Calculated properties

formula; symmetry; theory; result
RuSi; P4/nmm; PBEsol; unit cell volume (Z = 2) 52.14 Å³
LaGeTe; I4/mmm; PBE; "cell volume (Z = 4) 343.7 Å³; volume per atom 28.64 Å³"
Ga2Zn2ScSr; P-3m1; PBEsol; cell volume (Z = 1) 121.8 Å³
NiCaC2; Amm2; PET-OMAD-S (machine-learned potential); "conventional cell volume 98.02 Å³; number of formula units Z 2"
Mg2TlAlI8; Cmmm; SevenNet-0 (machine-learned potential); "unit cell volume 941.4 Å³; number of atoms in the cell 24"
Zr6Sc2Mg2C3N7; P-3m1; r2SCAN; unit cell volume (Z = 1) 250.4 Å³
ScCl3; R-3; LDA; unit cell volume (hexagonal axes, 24 atoms) 571.0 Å³
Al2YScO6; P-3m1; SevenNet-l3i5+D3(BJ) (machine-learned potential); cell volume V (10 atoms) 111.1 Å³
NiIr2; P-3m1; vdW-DF2; "unit-cell volume (3 atoms) 43.99 Å³; volume per atom 14.66 Å³"
Mn4La2Ba2O11; Cmmm; r²SCAN+U; "unit-cell volume 492.1 Å³; number of atoms in the cell 38; volume per atom 12.95 Å³"
PtAuAgZn; P4mm; PET-MAD-S 1.6 (machine-learned potential); "unit cell volume 63.96 Å³; number of atoms in the cell 4"
CoAuSn; I4/mmm; r2SCAN; cell volume (12 atoms) 204.7 Å³